Simulation summary

r2SCAN meta-GGA gives CaCo2O4 (P2/m) a magnetic moment per formula unit of 0.00 μB. GGA-PBEsol gives Co3Ge2Pt (P-6m2) (remark: another spin order may be lower) a net magnetic moment of 1.35 μB/formula unit. r2SCAN meta-GGA gives NaAg(CO3)2 (I4/m) a magnetic moment per formula unit of 0.00 μB. PBE+U gives Ba2Mn3O10Sr2 (I4/mmm) (remark: another spin order may be lower) a total magnetic moment of 10.32 μB/formula unit. GGA-PBEsol gives Ba3Ge20In3 (Pm-3n) a net magnetic moment of 0.00 μB per formula unit. GGA-PBEsol predicts that Ac2Ge2RhRu (P-4m2) has a net moment per formula unit of 0.00 μB. r2SCAN meta-GGA predicts that Ti3CrMn4 (P4/mmm) has a magnetic moment per formula unit of 2.84 μB. r2SCAN+D4 gives CS2 (Cmce) a total magnetic moment of 0.00 μB per formula unit. r2SCAN meta-GGA predicts that HSiY (Cmcm) has a magnetic moment per formula unit of 0.00 μB. PBE+U predicts that LiO4V2 (Imma) (remark: other calculations of this phase find no net moment) has a net moment per formula unit of 3.00 μB. rev-vdW-DF2 gives Ra2Sb2Te3 (R-3m) a net magnetic moment of 0.00 μB/formula unit. r2SCAN meta-GGA predicts that CoFeSm (Imma) (remark: 4f moments left out) has a total spin moment per formula unit of 3.1 μB. HSE06 hybrid DFT predicts that thiospinel Cr2MgS4 has a total magnetic moment of 6.00 μB per formula unit. r2SCAN+rVV10 gives β-BiO4Ta a net moment of 0.00 μB/formula unit. r2SCAN meta-GGA gives CoNiS4V (Imma) a net moment of 1.51 μB/formula unit. HSE06 hybrid DFT gives Rb2Al2Sb2O7 (P-3m1) a total spin moment of 0.00 μB/formula unit.